| crystal | space group | functional | result |
|---|---|---|---|
| Li5AlCl8 | Cmmm | DFT-r2SCAN | unit cell volume (28 atoms) 530.0 Å³ |
| Sn3Pd4Mg2 | C2/m | DFT-PBEsol | cell volume 326.5 Å³; number of atoms in the cell 18; volume per atom 18.14 Å³ |
| CrTaP | P-62m | DFT-r2SCAN | unit cell volume (9 atoms) 120.7 Å³ |
| yttrium hafnate pyrochlore | - | DFT (LDA) | cell volume V (88 atoms) 1097 Å³ |
| tristrontium dinitride | R-3c | CAM-B3LYP | unit cell volume (hexagonal axes, 30 atoms) 675.0 Å³ |
| TlCu2S2 | I4/mmm | DFT-r2SCAN | conventional cell volume 192.4 Å³; number of atoms in the cell 10 |
| LaMgAl3C2N2 | C2/m | DFT-r2SCAN | cell volume V (Z = 4) 453.2 Å³; volume per atom 12.59 Å³ |
| calcium hafnium oxide | Cmcm | DFT-PBEsol | cell volume 245.5 Å³; number of atoms in the cell 20 |
| Ga3Y2LaIn3 | Amm2 | DFT-PBEsol | unit cell volume 416.4 Å³; number of formula units Z 2 |
| Ga2PAs | P-4m2 | DFT (LDA) | unit cell volume 169.3 Å³; number of formula units Z 2 |
| Cd3Ti7C4 | R-3m | DFT-r2SCAN | unit cell volume (hexagonal axes, Z = 3) 597.7 Å³; volume per atom 14.23 Å³ |
| Sn8In | Imma | r2SCAN+rVV10 | conventional cell volume 2712 Å³; number of atoms in the cell 72 |